We ran r2SCAN meta-GGA on the (10-11) surface of α-Al2O3 [R-3c] (ending in O over Al, O and Al) and found that its ESS − EV (filled surface states) is 1.17 eV, its energy separation of unfilled surface states below the conduction-band bottom is 1.29 eV and its mean in-plane tensile surface stress is 0.0 N/m. When the (100) facet of orthorhombic Fe₂Mo₃O₁₂ (O-terminated, with O and MoO beneath) is calculated with r²SCAN+U, the ESS − EV (filled surface states) is 0.32 eV and the mean in-plane tensile surface stress is 0.6 N/m. We ran r2SCAN meta-GGA on the (110) facet of cubic K₂SiF₆ [Fm-3m] (terminated by 2 F, with K₂SiF₂ beneath) and found that its ESS − EV (filled surface states) is 0.34 eV, its energy separation of unfilled surface states below the conduction-band bottom is 0.28 eV and its mean in-plane tensile surface stress is 0.0 N/m. We ran r²SCAN+rVV10 on the (110) facet of Ba₃P₄ [Fdd2] (P-terminated, with Ba beneath) and found that its ESS − EV (filled surface states) is 0.13 eV and its mean in-plane tensile surface stress is 0.5 N/m. We ran r2SCAN meta-GGA on the (31-1) facet of Ca₂Zr₃O₈ [C2/m] (O-terminated, with O and ZrO beneath) and found that its ESS − EV (filled surface states) is 0.38 eV and its mean in-plane tensile surface stress is 0.9 N/m. We ran r²SCAN+U on the (001) facet of Ni₃Mo₂O₈(TeO₃) [C2/m] (terminated by 2 O, with O beneath) and found that its ESS − EV (filled surface states) is 0.32 eV and its mean in-plane tensile surface stress is 0.6 N/m. We ran r²SCAN+rVV10 on the (331) facet of cubic Rb₂S (Rb-terminated, with S beneath) and found that its ESS − EV (filled surface states) is 0.28 eV and its mean in-plane tensile surface stress is 0.2 N/m. When the (102) facet of Ba₃B₂N₄ [P2₁2₁2₁] (terminated by a half-occupied layer of N, with a half-occupied layer of Ba, a half-occupied layer of N and N beneath) is calculated with r2SCAN meta-GGA, the ESS − EV (filled surface states) is 0.46 eV, the energy separation of unfilled surface states below the conduction-band bottom is 0.35 eV and the mean in-plane tensile surface stress is -0.1 N/m. When the (011) facet of Sr₃Fe₂O₅ [Immm] (terminated by a half-occupied layer of O, with Fe, O and Sr beneath) is calculated with r²SCAN+U, the ESS − EV (filled surface states) is 0.10 eV and the mean in-plane tensile surface stress is -0.1 N/m. We ran r2SCAN meta-GGA on the (10-12) facet of SrCa₂O₃ [P-3m1] (SrCa₂O₃-terminated, with SrCa₂O₃ beneath) and found that its ESS − EV (filled surface states) is 0.14 eV, its energy separation of unfilled surface states below the conduction-band bottom is 0.56 eV and its mean in-plane tensile surface stress is 1.9 N/m. We ran r2SCAN meta-GGA on the (01-12) facet of Y₂(CN₂)₃ [R-3c] (N-terminated, with C beneath) and found that its ESS − EV (filled surface states) is 0.38 eV and its mean in-plane tensile surface stress is 0.0 N/m. When the (110) facet of rocksalt MgS (MgS-terminated, with MgS beneath) is calculated with r2SCAN meta-GGA, the ESS − EV (filled surface states) is 0.46 eV, the energy separation of unfilled surface states below the conduction-band bottom is 0.62 eV and the mean in-plane tensile surface stress is 0.9 N/m. When the (111) facet of Ba₂Ta₆O₁₅(TeO₃)₂ [C2/m] (O-terminated, with O, Te, O, Ba and O beneath) is calculated with r2SCAN meta-GGA, the ESS − EV (filled surface states) is 0.31 eV and the mean in-plane tensile surface stress is 1.8 N/m. We ran r²SCAN+rVV10 on the (001) facet of C₄H₆O₇Sr [P2₁] (terminated by H (out of HO), with a half-occupied layer of O, H, Sr, a half-occupied layer of O, O (out of HO) and O beneath) and found that its ESS − EV (filled surface states) is 0.24 eV and its mean in-plane tensile surface stress is 0.1 N/m. When the (110) surface of NaCdVO4 [Cmcm] (ending in half a plane of Cd over O) is calculated with r2SCAN meta-GGA, the ESS − EV (filled surface states) is 0.23 eV and the mean in-plane tensile surface stress is -0.4 N/m. We ran r²SCAN+rVV10 on the (102) facet of Ba₂ErCl₇ [P2₁/c] (terminated by 2 Cl, with Cl beneath) (remark: 4f levels left out) and found that its ESS − EV (filled surface states) is 0.16 eV and its mean in-plane tensile surface stress is 0.6 N/m. When the (001) surface of LiNb3O8 [P21/c] (ending in O over O) is calculated with r2SCAN meta-GGA, the ESS − EV (filled surface states) is 0.18 eV and the mean in-plane tensile surface stress is 0.1 N/m. When the (010) surface of Ca2CoSbO6 [P21/c] (ending in 2 O over Ca) is calculated with r²SCAN+U, the ESS − EV (filled surface states) is 0.47 eV and the mean in-plane tensile surface stress is 0.2 N/m. When the (10-2) facet of K₆Ti₂O₇ [P2₁/c] (KO-terminated, with K beneath) is calculated with r2SCAN meta-GGA, the ESS − EV (filled surface states) is 0.16 eV and the mean in-plane tensile surface stress is 0.4 N/m. We ran r2SCAN meta-GGA on the (210) facet of Dion–Jacobson layered perovskite CsBiNb₂O₇ (terminated by a half-occupied layer of O, with NbO₂ beneath) and found that its ESS − EV (filled surface states) is 0.49 eV and its mean in-plane tensile surface stress is -0.1 N/m. We ran r2SCAN meta-GGA on the (010) facet of BaAl₄O₇ [Pmn2₁] (terminated by 2 O, with BaAl₂ beneath) and found that its ESS − EV (filled surface states) is 1.74 eV and its mean in-plane tensile surface stress is -0.2 N/m. When the (110) facet of Al₄CO₄ [Cmc2₁] (Al-terminated, with Al and CO₂ beneath) is calculated with r2SCAN meta-GGA, the ESS − EV (filled surface states) is 1.54 eV, the energy separation of unfilled surface states below the conduction-band bottom is 2.42 eV and the mean in-plane tensile surface stress is -1.1 N/m. We ran r²SCAN+U on the (100) facet of gamma-CoV₂O₆ [P-1] (terminated by 2 O, with O, 2 V and 2 O beneath) and found that its ESS − EV (filled surface states) is 0.12 eV and its mean in-plane tensile surface stress is 0.5 N/m. We ran r2SCAN meta-GGA on the (111) facet of double perovskite Sr₂AlSbO₆ (terminated by a half-occupied layer of Al, with SrO₃ beneath) and found that its ESS − EV (filled surface states) is 0.43 eV, its energy separation of unfilled surface states below the conduction-band bottom is 0.35 eV and its mean in-plane tensile surface stress is -2.6 N/m.